| compound | symmetry | functional | remark | result |
|---|---|---|---|---|
| LaV2 | P6/mmm | MS-PBEl | not the ground state; doubtful | unit cell volume 61.93 Å³; number of formula units Z 1 |
| GeBiSbTe4 | R3m | rev-vdW-DF2 | - | unit cell volume (hexagonal axes) 669.8 Å³; number of atoms in the cell 21 |
| Ba$_4$GeTeIBr | P2/m, monoclinic | r2SCAN | - | unit cell volume 343.2 Å³; number of formula units Z 1 |
| ZrPbTe$_4$ | Cmc2$_1$, orthorhombic | PBE+D3(BJ) | - | unit cell volume 743.3 Å³; number of atoms in the cell 24 |
| Zr4GaC2P | P-6m2 | PET-OMAD-S (machine-learned potential) | - | unit cell volume 127.5 Å³; number of atoms in the cell 8 |
| Ba$_2$AsNbO$_6$ | P4/mmm, tetragonal | MACE-MPA-0 (machine-learned potential) | - | unit cell volume 146.9 Å³; number of formula units Z 1 |
| Na$_2$SrSe$_2$ | P$\bar{3}$m1, trigonal | SOGGA | - | unit cell volume (5 atoms) 135.0 Å³; volume per atom 26.99 Å³ |
| Ba$_2$MnO$_4$ | I4/mmm, tetragonal | r²SCAN+U | - | unit cell volume (14 atoms) 204.7 Å³ |
| Sc$_4$ZrNi$_5$ | P4/mmm, tetragonal | r2SCAN | - | unit cell volume (Z = 1) 158.4 Å³ |
| RuCoSi | F-43m | PBEsol | - | unit cell volume 160.6 Å³; number of atoms in the cell 12 |
| AgGeSb2 | Pm | r²SCAN+rVV10 | - | unit cell volume (Z = 20) 1998 Å³ |
| Cd4SSe3 | P3m1 | PET-MAD-S 1.6 (machine-learned potential) | - | unit cell volume 223.3 Å³; number of formula units Z 1 |
| ordered PbSnSeS$_{0.5}$Te$_{0.5}$ | Pmm2, orthorhombic | BEEF-vdW | - | unit cell volume (8 atoms) 246.2 Å³ |
| BaSmFe$_2$O$_5$ | P4/mmm, tetragonal | r2SCAN | - | unit cell volume (9 atoms) 118.0 Å³ |
| CuSi2P3 | Cm | r2SCAN | - | unit cell volume 214.2 Å³; number of formula units Z 2 |
| BaCaTi2O6 | P4/mmm | LDA | - | unit cell volume (10 atoms) 116.5 Å³ |
| Zr$_6$FeGa$_2$ | P$\bar{6}$2m, hexagonal | PET-OMat-S (machine-learned potential) | - | unit cell volume (9 atoms) 179.2 Å³ |
| Pb$_2$Hg$_2$SeTe$_3$ | Cm, monoclinic | PBE | - | unit cell volume 578.1 Å³; number of formula units Z 2 |
| HfW$_2$ZrSi$_4$ | Pm, monoclinic | PBEsol | - | unit cell volume 123.9 Å³; number of formula units Z 1; volume per atom 15.49 Å³ |
| K2MoTe4 | I-42m | PBE | - | unit cell volume (14 atoms) 607.6 Å³ |
| Ag$_2$ZnSi$_4$H$_3$I$_3$ | P$\bar{1}$, triclinic | r2SCAN | - | unit cell volume (26 atoms) 657.0 Å³; volume per atom 25.27 Å³ |
| MgAl$_3$As$_3$Te | Pmn2$_1$, orthorhombic | r2SCAN | - | unit cell volume 406.1 Å³; number of formula units Z 2; volume per atom 25.38 Å³ |
| MgCu$_3$O$_4$ | Pm$\bar{3}$m, cubic | r2SCAN | - | unit cell volume 73.63 Å³; number of atoms in the cell 8 |
| CsGd$_2$Ag$_3$Te$_5$ | Cmcm, orthorhombic | r2SCAN | - | unit cell volume (Z = 4) 1409 Å³; volume per atom 32.03 Å³ |